Within r2SCAN with spin–orbit coupling, C₁₀H₈AgClN₂ (C2/c) is found to have an electrical conductivity per relaxation time σ/τ of the undoped material at 900 K of 0.00080 ×10¹⁸ per Ω m s.
AlCa₃As₃ (Pnma) was studied in HSE06 with spin–orbit coupling, where its σa/τ (undoped, 600 K) equals 1e-05 ×10¹⁸ per Ω m s, its σa/τ (undoped, 900 K) equals 0.0012 ×10¹⁸ per Ω m s, its σb/τ (undoped, 600 K) equals 3.6e-05 ×10¹⁸ per Ω m s, its σb/τ (undoped, 900 K) equals 0.0046 ×10¹⁸ per Ω m s, its undoped conductivity σ along lattice vector c divided by scattering time τ at 600 K equals 8.5e-06 ×10¹⁸ per Ω m s and its undoped conductivity σ along lattice vector c divided by scattering time τ at 900 K equals 0.00085 ×10¹⁸ per Ω m s.
Within HSE06 with spin–orbit coupling, GaMgAgTe₃ (Cm) is found to have an electrical conductivity per relaxation time σ/τ of the undoped material at 600 K of 0.00038 ×10¹⁸ per Ω m s and an electrical conductivity per relaxation time σ/τ of the undoped material at 900 K of 0.018 ×10¹⁸ per Ω m s.
InHgCuTe₃ (Cm) was studied in r2SCAN with spin–orbit coupling (remark: The undoped crystal's own electrons and holes change the coefficient by 10 μV/K or more up to 10¹⁹ per cm³ at 300 K, up to 10¹⁹ at 600 K and up to 10²⁰ at 900 K, and the second set's often at heavier doping and lower temperature too. Those values, of which some even have their sign reversed, hang on the gap, and on giving electrons and holes the same relaxation time. r2SCAN usually makes a gap too narrow. HSE06 gives these bands a gap of 0.34 eV), where its intrinsic conductivity per relaxation time σ/τ at 300 K along the least conductive axis equals 0.32 ×10¹⁸ per Ω m s, its intrinsic conductivity per relaxation time σ/τ at 600 K along the least conductive axis equals 1.0 ×10¹⁸ per Ω m s and its intrinsic conductivity per relaxation time σ/τ at 900 K along the least conductive axis equals 1.9 ×10¹⁸ per Ω m s.
In2GeSe4 (C2/m) was studied in HSE06 with spin–orbit coupling, where its intrinsic conductivity per relaxation time σ/τ at 300 K along the least conductive axis equals 3.1e-05 ×10¹⁸ per Ω m s, its intrinsic conductivity per relaxation time σ/τ at 600 K along the least conductive axis equals 0.022 ×10¹⁸ per Ω m s and its intrinsic conductivity per relaxation time σ/τ at 900 K along the least conductive axis equals 0.26 ×10¹⁸ per Ω m s.
Ga2S3 (R-3m) was studied in r2SCAN with spin–orbit coupling (remark: The undoped crystal's own electrons and holes change the coefficient by 10 μV/K or more up to 10¹⁹ per cm³ at 600 K and up to 10²⁰ at 900 K, and the second set's often at heavier doping and lower temperature too. Those values, of which some even have their sign reversed, hang on the gap, and on giving electrons and holes the same relaxation time. r2SCAN usually makes a gap too narrow), where its electrical conductivity per relaxation time σ/τ of the undoped material at 300 K equals 0.00031 ×10¹⁸ per Ω m s, its electrical conductivity per relaxation time σ/τ of the undoped material at 600 K equals 0.12 ×10¹⁸ per Ω m s and its electrical conductivity per relaxation time σ/τ of the undoped material at 900 K equals 1.1 ×10¹⁸ per Ω m s.
Bi₂HoO₄Br (P4/mmm) was studied in r2SCAN with spin–orbit coupling, where its σa/τ (undoped, 900 K) equals 0.00034 ×10¹⁸ per Ω m s and its undoped conductivity σ along lattice vector c divided by scattering time τ at 900 K equals 0.00020 ×10¹⁸ per Ω m s.
Within HSE06 with spin–orbit coupling, BaSi (Cmcm) is found to have a σa/τ (undoped, 300 K) of 38 ×10¹⁸ per Ω m s, a σa/τ (undoped, 600 K) of 41 ×10¹⁸ per Ω m s, a σa/τ (undoped, 900 K) of 45 ×10¹⁸ per Ω m s, a σb/τ (undoped, 300 K) of 25 ×10¹⁸ per Ω m s, a σb/τ (undoped, 600 K) of 25 ×10¹⁸ per Ω m s and a σb/τ (undoped, 900 K) of 27 ×10¹⁸ per Ω m s.
Within r2SCAN with spin–orbit coupling, ScSe₂ (C2/m) (remark: The undoped crystal's own electrons and holes change the coefficient by 10 μV/K or more up to 10¹⁸ per cm³ at 900 K, and the second set's often at heavier doping and lower temperature too. Those values hang on the gap, and on giving electrons and holes the same relaxation time. r2SCAN usually makes a gap too narrow. HSE06 gives these bands a gap of 1.90 eV) is found to have an intrinsic conductivity normalised by the scattering time τ along the axis of highest σ at 900 K of 0.0064 ×10¹⁸ per Ω m s, an undoped electrical conductivity normalised by relaxation time τ (second principal axis, 900 K) of 0.0028 ×10¹⁸ per Ω m s and an intrinsic conductivity per relaxation time σ/τ at 900 K along the least conductive axis of 0.0024 ×10¹⁸ per Ω m s.
Ba6Te2Se3S (C2/m) was studied in r2SCAN with spin–orbit coupling, where its intrinsic conductivity normalised by the scattering time τ along the axis of highest σ at 900 K equals 8.1e-05 ×10¹⁸ per Ω m s, its undoped electrical conductivity normalised by relaxation time τ (second principal axis, 900 K) equals 7.2e-05 ×10¹⁸ per Ω m s and its intrinsic conductivity per relaxation time σ/τ at 900 K along the least conductive axis equals 6e-05 ×10¹⁸ per Ω m s.
Within HSE06 with spin–orbit coupling, RhNiAs (P4/nmm) is found to have a σa/τ (undoped, 300 K) of 280 ×10¹⁸ per Ω m s, a σa/τ (undoped, 600 K) of 280 ×10¹⁸ per Ω m s, a σa/τ (undoped, 900 K) of 270 ×10¹⁸ per Ω m s, an undoped conductivity σ along lattice vector c divided by scattering time τ at 300 K of 220 ×10¹⁸ per Ω m s, an undoped conductivity σ along lattice vector c divided by scattering time τ at 600 K of 220 ×10¹⁸ per Ω m s and an undoped conductivity σ along lattice vector c divided by scattering time τ at 900 K of 220 ×10¹⁸ per Ω m s.
BiAgBaTe₃ (P2₁/m) was studied in r2SCAN with spin–orbit coupling (remark: The undoped crystal's own electrons and holes change the coefficient by 10 μV/K or more up to 10¹⁸ per cm³ at 300 K, up to 10¹⁹ at 600 K and up to 10²⁰ at 900 K, and the second set's often at heavier doping and lower temperature too. Those values, of which some even have their sign reversed, hang on the gap, and on giving electrons and holes the same relaxation time. r2SCAN usually makes a gap too narrow. HSE06 gives these bands a gap of 0.54 eV), where its intrinsic conductivity per relaxation time σ/τ at 300 K along the least conductive axis equals 0.00021 ×10¹⁸ per Ω m s and its intrinsic conductivity per relaxation time σ/τ at 600 K along the least conductive axis equals 0.0094 ×10¹⁸ per Ω m s.
Within HSE06 with spin–orbit coupling, ZnCdO₂ (Pmn2₁) is found to have an electrical conductivity per relaxation time σ/τ of the undoped material at 900 K of 0.0010 ×10¹⁸ per Ω m s.
Bi2ZnPdO6 (R3) was studied in r2SCAN with spin–orbit coupling (remark: The undoped crystal's own electrons and holes change the coefficient by 10 μV/K or more up to 10¹⁸ per cm³ at 600 K and up to 10¹⁹ at 900 K, and the second set's often at heavier doping and lower temperature too. Those values, of which some even have their sign reversed, hang on the gap, and on giving electrons and holes the same relaxation time. r2SCAN usually makes a gap too narrow. HSE06 gives these bands a gap of 1.74 eV), where its σa/τ (undoped, 600 K) equals 0.0028 ×10¹⁸ per Ω m s, its σa/τ (undoped, 900 K) equals 0.090 ×10¹⁸ per Ω m s, its undoped conductivity σ along lattice vector c divided by scattering time τ at 600 K equals 0.0029 ×10¹⁸ per Ω m s and its undoped conductivity σ along lattice vector c divided by scattering time τ at 900 K equals 0.092 ×10¹⁸ per Ω m s.
Th₃P₄ (I-43d) was studied in r2SCAN with spin–orbit coupling (remark: The undoped crystal's own electrons and holes change the coefficient by 10 μV/K or more up to 10¹⁹ per cm³ at 600 K and up to 10²⁰ at 900 K, and the second set's often at heavier doping and lower temperature too. Those values, of which some even have their sign reversed, hang on the gap, and on giving electrons and holes the same relaxation time. r2SCAN usually makes a gap too narrow. HSE06 gives these bands a gap of 0.55 eV), where its electrical conductivity per relaxation time σ/τ of the undoped material at 300 K equals 0.00091 ×10¹⁸ per Ω m s, its electrical conductivity per relaxation time σ/τ of the undoped material at 600 K equals 0.16 ×10¹⁸ per Ω m s and its electrical conductivity per relaxation time σ/τ of the undoped material at 900 K equals 1.1 ×10¹⁸ per Ω m s.
Within r2SCAN with spin–orbit coupling, CuPt-type GaInP₂ is found to have a σa/τ (undoped, 600 K) of 0.00015 ×10¹⁸ per Ω m s, a σa/τ (undoped, 900 K) of 0.0089 ×10¹⁸ per Ω m s, an undoped conductivity σ along lattice vector c divided by scattering time τ at 600 K of 6.6e-05 ×10¹⁸ per Ω m s and an undoped conductivity σ along lattice vector c divided by scattering time τ at 900 K of 0.0037 ×10¹⁸ per Ω m s.
Within r2SCAN with spin–orbit coupling, Bi₄Te₃S₃ (R3m) (remark: The undoped crystal's own electrons and holes change the coefficient by 10 μV/K or more up to 10¹⁹ per cm³ at 300 K, up to 10²⁰ at 600 K and up to 10²⁰ at 900 K, and the second set's often at heavier doping and lower temperature too. Those values, of which some even have their sign reversed, hang on the gap, and on giving electrons and holes the same relaxation time. r2SCAN usually makes a gap too narrow. HSE06 gives these bands a gap of 0.03 eV) is found to have an electrical conductivity per relaxation time σ/τ of the undoped material at 300 K of 0.73 ×10¹⁸ per Ω m s, an electrical conductivity per relaxation time σ/τ of the undoped material at 600 K of 1.9 ×10¹⁸ per Ω m s and an electrical conductivity per relaxation time σ/τ of the undoped material at 900 K of 3.2 ×10¹⁸ per Ω m s.
Within r2SCAN with spin–orbit coupling, Ru₃Nb₂Ge₂ (R3m) (remark: The undoped crystal's own electrons and holes change the coefficient by 10 μV/K or more up to 10¹⁸ per cm³ at 300 K, up to 10¹⁹ at 600 K and up to 10²⁰ at 900 K, and the second set's often at heavier doping and lower temperature too. Those values, of which some even have their sign reversed, hang on the gap, and on giving electrons and holes the same relaxation time. HSE06 gives these bands a gap of 0.69 eV) is found to have a σa/τ (undoped, 300 K) of 0.022 ×10¹⁸ per Ω m s, a σa/τ (undoped, 600 K) of 0.72 ×10¹⁸ per Ω m s, a σa/τ (undoped, 900 K) of 2.9 ×10¹⁸ per Ω m s, an undoped conductivity σ along lattice vector c divided by scattering time τ at 300 K of 0.018 ×10¹⁸ per Ω m s, an undoped conductivity σ along lattice vector c divided by scattering time τ at 600 K of 0.66 ×10¹⁸ per Ω m s and an undoped conductivity σ along lattice vector c divided by scattering time τ at 900 K of 2.8 ×10¹⁸ per Ω m s.
Within r2SCAN with spin–orbit coupling, BeCdTe₂ (Cm) is found to have an electrical conductivity per relaxation time σ/τ of the undoped material at 900 K of 3.5e-05 ×10¹⁸ per Ω m s.
Within r2SCAN with spin–orbit coupling, ScBi₃S₆ (R-3) (remark: The undoped crystal's own electrons and holes change the coefficient by 10 μV/K or more up to 10¹⁸ per cm³ at 900 K, and the second set's often at heavier doping and lower temperature too. Those values hang on the gap, and on giving electrons and holes the same relaxation time. r2SCAN usually makes a gap too narrow. HSE06 gives these bands a gap of 1.78 eV) is found to have a σa/τ (undoped, 900 K) of 0.0017 ×10¹⁸ per Ω m s and an undoped conductivity σ along lattice vector c divided by scattering time τ at 900 K of 0.0014 ×10¹⁸ per Ω m s.
Cu2ZrTeS2 (C2/m) was studied in HSE06 with spin–orbit coupling, where its electrical conductivity per relaxation time σ/τ of the undoped material at 300 K equals 7.3e-06 ×10¹⁸ per Ω m s, its electrical conductivity per relaxation time σ/τ of the undoped material at 600 K equals 0.011 ×10¹⁸ per Ω m s and its electrical conductivity per relaxation time σ/τ of the undoped material at 900 K equals 0.16 ×10¹⁸ per Ω m s.
Ag₂SiTe₃ (Cmc2₁) was studied in r2SCAN with spin–orbit coupling (remark: The undoped crystal's own electrons and holes change the coefficient by 10 μV/K or more up to 10¹⁹ per cm³ at 900 K, and the second set's often at heavier doping and lower temperature too. Those values hang on the gap, and on giving electrons and holes the same relaxation time. r2SCAN usually makes a gap too narrow. HSE06 gives these bands a gap of 1.12 eV), where its σa/τ (undoped, 600 K) equals 0.0022 ×10¹⁸ per Ω m s, its σa/τ (undoped, 900 K) equals 0.053 ×10¹⁸ per Ω m s, its σb/τ (undoped, 600 K) equals 0.0022 ×10¹⁸ per Ω m s, its σb/τ (undoped, 900 K) equals 0.057 ×10¹⁸ per Ω m s, its undoped conductivity σ along lattice vector c divided by scattering time τ at 600 K equals 0.0041 ×10¹⁸ per Ω m s and its undoped conductivity σ along lattice vector c divided by scattering time τ at 900 K equals 0.098 ×10¹⁸ per Ω m s.
In₂CuAgTe₄ (I-4) was studied in HSE06 with spin–orbit coupling, where its σa/τ (undoped, 600 K) equals 0.0021 ×10¹⁸ per Ω m s, its σa/τ (undoped, 900 K) equals 0.041 ×10¹⁸ per Ω m s, its undoped conductivity σ along lattice vector c divided by scattering time τ at 600 K equals 0.0019 ×10¹⁸ per Ω m s and its undoped conductivity σ along lattice vector c divided by scattering time τ at 900 K equals 0.037 ×10¹⁸ per Ω m s.
GeSb4S7 (P21/m) was studied in r2SCAN with spin–orbit coupling (remark: The undoped crystal's own electrons and holes change the coefficient by 10 μV/K or more up to 10¹⁸ per cm³ at 900 K, and the second set's often at heavier doping and lower temperature too. Those values hang on the gap, and on giving electrons and holes the same relaxation time. r2SCAN usually makes a gap too narrow. HSE06 gives these bands a gap of 1.58 eV), where its intrinsic conductivity normalised by the scattering time τ along the axis of highest σ at 600 K equals 9.1e-05 ×10¹⁸ per Ω m s, its intrinsic conductivity normalised by the scattering time τ along the axis of highest σ at 900 K equals 0.0084 ×10¹⁸ per Ω m s, its undoped electrical conductivity normalised by relaxation time τ (second principal axis, 600 K) equals 2.1e-05 ×10¹⁸ per Ω m s, its undoped electrical conductivity normalised by relaxation time τ (second principal axis, 900 K) equals 0.0017 ×10¹⁸ per Ω m s, its intrinsic conductivity per relaxation time σ/τ at 600 K along the least conductive axis equals 6.5e-06 ×10¹⁸ per Ω m s and its intrinsic conductivity per relaxation time σ/τ at 900 K along the least conductive axis equals 0.00054 ×10¹⁸ per Ω m s.